Computed values

We ran r2SCAN+rVV10 on RbAg2Br3 (Cmcm) and found that its volume of the conventional unit cell is 756.7 Å³, its number of formula units Z is 4 and its volume per atom is 31.53 Å³.

We ran DFT-r2SCAN on triclinic CsSbAsF7 (P1, No. 1) and found that its unit cell volume is 196.0 Å³ and its number of formula units Z is 1.

When orthorhombic Ru2Nb3Ta (Amm2, No. 38) is calculated with MACE-MPA-0 (machine-learned potential), the unit cell volume is 199.4 Å³ and the number of formula units Z is 2.

We ran DFT-PBE on orthorhombic NbScSi2 (Pmn21, No. 31) and found that its volume of the unit cell (Z = 2) is 132.4 Å³.

When A15 AuZr3 (Pm-3n, No. 223) is calculated with vdW-DF-cx, the volume of the unit cell is 162.4 Å³ and the number of atoms in the cell is 8.

We ran r2SCAN+rVV10 on La3CuGeSe7 (P63) and found that its unit cell volume (Z = 2) is 612.2 Å³.

When tetragonal Al3Rh2Mn (P4/mmm, No. 123) is calculated with SevenNet-0 (machine-learned potential), the unit cell volume (6 atoms) is 80.90 Å³ and the volume per atom is 13.48 Å³.

When rhombohedral CdFe6Si (R-3m, No. 166) is calculated with DFT-PBEsol, the unit-cell volume (hexagonal axes) is 283.6 Å³ and the number of atoms in the cell is 24.

When cubic MoRbO3 (Pm-3m, No. 221) is calculated with r2SCAN+rVV10, the unit cell volume (5 atoms) is 61.85 Å³ and the volume per atom is 12.37 Å³.

We ran DFT-PBE on YScCu2 (Fm-3m) and found that its cell volume V is 307.8 Å³ and its number of atoms in the cell is 16.

We ran PBE0 on orthorhombic BiCdBa2As (Cmc21, No. 36) and found that its unit cell volume is 724.9 Å³ and its number of atoms in the cell is 20.

When tetragonal Ga2Pt2Ba (I4/mmm, No. 139) is calculated with DFT-r2SCAN, the unit cell volume (Z = 2) is 214.3 Å³.

When tetragonal NbTaN2 (P4/mmm, No. 123) is calculated with DFT-PBE, the conventional cell volume is 43.07 Å³, the number of atoms in the cell is 4 and the volume per atom is 10.77 Å³.

We ran DFT-PBEsol on anti-K2NiF4-type Bi2Ca4O and found that its conventional cell volume is 360.5 Å³ and its number of formula units Z is 2.

When triclinic Hg8Sb3O4F15 (P1, No. 1) is calculated with DFT-r2SCAN, the conventional cell volume is 586.2 Å³, the number of formula units Z is 1 and the volume per atom is 19.54 Å³.

We ran HISS on TiPtZn (P4mm) and found that its cell volume (Z = 2) is 88.92 Å³ and its volume per atom is 14.82 Å³.

We ran DFT-r2SCAN on tetragonal AgLa3 (P4/mmm, No. 123) and found that its unit cell volume is 127.5 Å³ and its number of atoms in the cell is 4.

When orthorhombic TiZrPb2O6 (Pmm2, No. 25) is calculated with DFT-PBEsol, the conventional cell volume (10 atoms) is 135.9 Å³.

We ran PET-OMat-S (machine-learned potential) on SiPtGe (Pnma) (remark: doubtful: it relaxed to a cell whose proportions differ from the given one's by over 8%) and found that its unit cell volume (Z = 4) is 219.5 Å³.

When triclinic YN3H6 (P-1, No. 2) is calculated with r2SCAN+D3, the volume of the unit cell is 220.2 Å³, the number of formula units Z is 2 and the volume per atom is 11.01 Å³.

We ran HSE06+D3 on monoclinic GaAlP2O8 (C2, No. 5) and found that its unit cell volume is 327.6 Å³, its number of formula units Z is 2 and its volume per atom is 13.65 Å³.

We ran DFT-r2SCAN on tetragonal Sn8AgSr2 (P4/mmm, No. 123) and found that its unit cell volume is 307.8 Å³ and its number of formula units Z is 1.

We ran DFT-PBEsol on chalcopyrite CdSiAs2 (I-42d, No. 122) and found that its unit cell volume is 379.3 Å³ and its number of atoms in the cell is 16.

When B2 HgMn is calculated with MACE-MPA-0 (machine-learned potential) (remark: not the ground state), the volume of the unit cell is 36.57 Å³ and the number of atoms in the cell is 2.